First-principles data

tetragonal Ti-Mo-Cu compound Ti₅MoCu₂ (I4/mmm) by PET-MAD-S 1.6 (machine-learned potential) → volume of the unit cell (16 atoms) 244.2 Å³
MgGeAs2O8 (C2/m) by DFT (PBEsol) → volume of the unit cell (Z = 2) 273.1 Å³
Na2AgHgF8 (P-1) by DFT (r2SCAN) → volume of the unit cell 164.4 Å³, number of atoms in the cell 12
cubic Ta-Au-Pd compound Ta₆AuPd (Pm-3) by DFT (PBEsol) → volume of the unit cell 137.1 Å³, number of atoms in the cell 8
orthorhombic beryllium cadmium sulfide BeCd₂S₃ (Cmc2₁) by DFT (PBEsol) → volume of the unit cell 490.9 Å³, number of formula units Z 4
orthorhombic hafnium vanadium oxide HfV₂O₆ (C222) by DFT (PBE) → volume of the unit cell (18 atoms) 372.6 Å³, volume per atom 20.70 Å³
orthorhombic zirconium titanium oxide ZrTi₃O₈ (C222) by DFT (PBEsol) → volume of the unit cell (24 atoms) 289.5 Å³
monoclinic Ca₃O₃₂P₈SrV₄ (C2/m) by r²SCAN+U → volume of the unit cell 1164 Å³, number of atoms in the cell 96, volume per atom 12.12 Å³
K4PBr (R-3m) by PET-OMAD-S (machine-learned potential) → volume of the unit cell (hexagonal axes) 711.4 Å³, number of atoms in the cell 18
Sc2HfN (Immm) by r²SCAN+rVV10 → volume of the unit cell (Z = 2) 143.6 Å³, volume per atom 17.95 Å³
rutile-type F₂Ni by DFT (PBEsol) → volume of the unit cell (6 atoms) 65.20 Å³
monoclinic C₂H₁₀N₂OS₃W (P2₁/c) by r²SCAN+rVV10 → volume of the unit cell 861.1 Å³, number of formula units Z 4
rhombohedral yttrium ruthenium silicide Y₂Ru₃Si (R-3m) by DFT (r2SCAN) → volume of the unit cell (hexagonal axes) 311.4 Å³, number of formula units Z 3
orthorhombic magnesium aluminum boride MgAlB₄ (Immm) by DFT (PBEsol) → volume of the unit cell (12 atoms) 106.3 Å³, volume per atom 8.854 Å³
monoclinic tin silicide SnSi₂ (Cm) by PET-OMat-S (machine-learned potential) → volume of the unit cell (24 atoms) 597.6 Å³, volume per atom 24.90 Å³
monoclinic Br₄I₂MoRb₂ (C2/m) by r²SCAN+U+rVV10 → volume of the unit cell (18 atoms) 630.4 Å³